Compound	Symmetry	Case	Theory	Remark	Result
tetragonal FeCo2AlC	P4/mmm	+1% equibiaxial strain in (100)	PBEsol+DMFT	-	largest long-lived d-shell local moment in the paramagnetic state 0.675 μB; largest instantaneous d-shell moment m_inst 1.847 μB; quasiparticle mass renormalization 1.926
NaAg2GaCl6	R3	on the lattice of NaAg2InCl6	PBEsol	without LO-TO splitting	top zone-centre optical mode 263 cm⁻¹